Simulation summary

ε-Au3In / DFT-r2SCAN / states at the Fermi level per eV per atom of its element (Au 5d) 0.092 / states at the Fermi level per eV per atom of its element (In 5s) 0.15 / states at the Fermi level per eV per atom of its element (In 5p) 0.39
gamma-CsPbI3 (Pnma), (010) surface, 9.5 Å film / TASK / surface electron affinity 1.9 eV
tetragonal CuAlGeS4 (I-4, No. 82), Ge_{Al} / r2SCAN with HSE06 band edges / zero phonon line (hole capture at charge 0) 1.99 eV / relaxation energy (hole capture at charge 0) 0.54 eV / mean phonon energy (hole capture at charge 0) 32 meV / lower bound on the Huang Rhys factor (hole capture at charge 0) 17.0 / classical barrier to nonradiative capture (hole capture at charge 0) 0.96 eV / emission peak if radiative (hole capture at charge 0) 1.45 eV
rhombohedral GdNiAl4Ge2 (R-3m, No. 166) / MACE-MPA-0 (machine-learned potential) / bulk modulus 78 GPa
monoclinic C17H16ClNO (P2_1, No. 4) / r2SCAN+rVV10 / mean electron mass 5.10 m_e
MgIrO4 (Pnc2) / DFT-r2SCAN / cohesive energy with spin-orbit coupling 4.72 eV/atom
MgRhF6 (R-3), Mg and Rh on each other's sites, charge: 0 / DFT-r2SCAN / energy to exchange two nearby atoms 2.17 eV
cubic RbCs2P (Fm-3m, No. 225) / DFT-HSE06 / density 3.935 g/cm³ / mean distance to the nearest neighbour 3.742 Å / lattice constant a 8.641 Å / mean distance from the Cs site to its 8 nearest neighbours 3.742 Å
tetragonal YNiGa3 (I-4m2, No. 119) / DFT-r2SCAN / field gradient Vzz (Y) 2.69 ×10²¹ V/m² / field gradient's asymmetry (Y) 0.00 / field gradient Vzz (Ni) -0.46 ×10²¹ V/m² / field gradient's asymmetry (Ni) 0.00 / quadrupole coupling size (Ni) 1.81 MHz / highest NQR line (Ni) 0.905 MHz
rhombohedral Y2ZnSe (R-3m, No. 166) / DFT-r2SCAN / interband ε2 (0.5 eV) 28 / interband ε2 (0.75 eV) 27 / interband ε2 (1 eV) 19 / interband ε2 (1.25 eV) 11 / interband ε2 (1.5 eV) 12 / interband ε2 (2 eV) 11
monoclinic Mg4Al3GaS10 (Cm, No. 8) / MACE-MPA-0+D3(BJ) (machine-learned potential) / volume 20 Å³/atom
Y3Ag2Al3 (Cmcm) / DFT-r2SCAN (remark: metallic, and in good metals electrons carry most of the heat) / bulk over shear modulus 1.82 / longitudinal sound speed 5.05 km/s / transverse sound speed 2.84 km/s / mean sound speed 3.16 km/s / Debye temperature 334 K / minimum lattice thermal conductivity 0.75 W/(m K)